DFT results

| Compound | Symmetry | Functional | Result |
|---|---|---|---|
| alpha-SnS | No. 62 | r²SCAN+rVV10 | volume of the conventional unit cell (8 atoms) 196.5 Å³ |
| CrB-type SrSi | - | PW91 | unit cell volume 221.4 Å³; number of atoms in the cell 8; volume per atom 27.68 Å³ |
| BaMg₆Ge₂ | No. 123 | DFT (r2SCAN) | volume of the unit cell 215.5 Å³; number of atoms in the cell 9 |
| SnPb₃S₄ | No. 221 | DFT (r2SCAN) | volume of the conventional unit cell 209.6 Å³; number of formula units Z 1 |
| Sr₂ZnAlGe₂ | No. 187 | DFT (r2SCAN) | unit cell volume 150.7 Å³; number of atoms in the cell 6; volume per atom 25.11 Å³ |
| NiCu | No. 65 | DFT (PBE) | unit cell volume 45.47 Å³; number of atoms in the cell 4; volume per atom 11.37 Å³ |
| C5H5N9O6 | P-1 | r²SCAN+rVV10 | conventional cell volume 508.0 Å³; number of atoms in the cell 50 |
| WMo₂Si₆ | No. 21 | DFT (r2SCAN) | volume of the unit cell 239.6 Å³; number of formula units Z 2 |
| LiSiON | Pca21 | DFT (r2SCAN) | volume of the unit cell (16 atoms) 156.3 Å³ |
| La₄Pt₇ | No. 21 | DFT (r2SCAN) | cell volume (Z = 2) 495.2 Å³ |
| AgHI₂ | No. 140 | r²SCAN+D4 | unit cell volume (Z = 4) 411.0 Å³ |
| Dy₂AsSe | No. 59 | r²SCAN+rVV10 | conventional cell volume 190.0 Å³; number of atoms in the cell 8; volume per atom 23.75 Å³ |
| Sc₂PC₂ | No. 139 | r²SCAN+rVV10 | cell volume 126.4 Å³; number of formula units Z 2; volume per atom 12.64 Å³ |
| YTaRu3OsSn2 | Pmm2 | DFT (r2SCAN) | volume of the unit cell 134.8 Å³; number of atoms in the cell 8; volume per atom 16.85 Å³ |
| ScGe₂SbSe₂S₃ | No. 8 | r²SCAN+rVV10 | conventional cell volume 426.3 Å³; number of atoms in the cell 18 |
| Mg2Au4Se5S3 | P1 | DFT (r2SCAN) | unit cell volume 298.5 Å³; number of formula units Z 1; volume per atom 21.32 Å³ |
| InGa₂B₂P₅ | No. 119 | PET-MAD-S 1.6 (machine-learned potential) | conventional cell volume (Z = 2) 347.4 Å³; volume per atom 17.37 Å³ |
| Ag₂ZnAl₃ | No. 194 | DFT (r2SCAN) | cell volume (Z = 2) 193.4 Å³ |
| SrBaO₄ | No. 12 | DFT (r2SCAN) | unit cell volume 183.0 Å³; number of formula units Z 2 |
| Nb₃In | No. 194 | DFT (PBEsol) | cell volume V 146.4 Å³; number of formula units Z 2 |
| Tl₂PbSb₂Te₅ | No. 160 | r²SCAN+rVV10 | unit cell volume (hexagonal axes, 30 atoms) 1012 Å³ |
| Ru₅Si₃ | No. 8 | DFT (r2SCAN) | unit cell volume (32 atoms) 421.1 Å³; volume per atom 13.16 Å³ |
| Sn₂STe | No. 123 | DFT (r2SCAN) | volume of the unit cell 115.0 Å³; number of formula units Z 1 |
| cubic V₃Si | - | PET-OMat-S (machine-learned potential) | unit cell volume (Z = 2) 103.9 Å³ |
| Mg₂Ge₂Sb₃As | No. 5 | hybrid DFT (HSE06) | cell volume 471.7 Å³; number of formula units Z 2 |
| YRuClO6 | Pc | r²SCAN+rVV10 | unit cell volume 1048 Å³; number of formula units Z 8 |
| LiTi₂O₄ | No. 44 | DFT (r2SCAN) | volume of the unit cell (Z = 2) 139.2 Å³ |
| AuCu | No. 12 | PET-MAD-S 1.6 (machine-learned potential) | cell volume V (Z = 2) 58.46 Å³; volume per atom 14.62 Å³ |
| Ta₂NbWAl₁₂ | No. 47 | PET-MAD-S 1.6 (machine-learned potential) | unit cell volume 247.1 Å³; number of formula units Z 1 |
| Be4Te3O | P-43m | DFT (r2SCAN) | unit cell volume 141.7 Å³; number of formula units Z 1 |
| Ni2CuSn | Fm-3m | HSE03 | cell volume V 208.6 Å³; number of atoms in the cell 16 |
| Ta₂VCN₂ | No. 6 | hybrid DFT (HSE06) | volume of the conventional unit cell 64.33 Å³; number of atoms in the cell 6 |